Simulation summary

Compound, Symmetry, Functional, Result
NaZn3AlS5, Pmn21, r2SCAN+rVV10, unit cell volume (20 atoms) 403.4 Å³
C5 Mo4 Ti4, "Cm, No. 8", DFT (PBE), unit cell volume (26 atoms) 314.7 Å³; volume per atom 12.10 Å³
ordered LaZn2In1.5Ga0.5, "P-4m2, No. 115", r2SCAN meta-GGA, conventional cell volume 221.0 Å³; number of atoms in the cell 10
lanthanum oxybromide (LaOBr), "P4/nmm, No. 129", PBE0, conventional cell volume 139.6 Å³; number of formula units Z 2; volume per atom 23.26 Å³
TiCu5Zn4, P4/mmm, r2SCAN meta-GGA, volume of the conventional unit cell (Z = 1) 128.1 Å³
ordered Sn1.5Ge1.5Pb, "R3m, No. 160", r2SCAN meta-GGA, "unit cell volume (hexagonal axes, 24 atoms) 769.1 Å³"
C2 Ga2 Mo1 Ta3, "P3m1, No. 156", SOGGA, volume of the conventional unit cell 109.5 Å³; number of formula units Z 1; volume per atom 13.69 Å³
Ta2WIr, Fm-3m, DFT (PBEsol), cell volume V (Z = 4) 258.3 Å³; volume per atom 16.14 Å³
Fe4Co4SiGe3, Pm, PET-OMat-S (machine-learned potential), volume of the unit cell 139.8 Å³; number of formula units Z 1
Cs2SrCaBr6, Fm-3m, r2SCAN meta-GGA, volume of the conventional unit cell 1588 Å³; number of formula units Z 4
Nb1 Re1 S2 Se2, "R3m, No. 160", PBE+D3(BJ), unit-cell volume (hexagonal axes) 334.0 Å³; number of atoms in the cell 18
Fe1 Sc2 Si2, "Immm, No. 71", DFT (PBEsol), volume of the conventional unit cell 156.1 Å³; number of atoms in the cell 10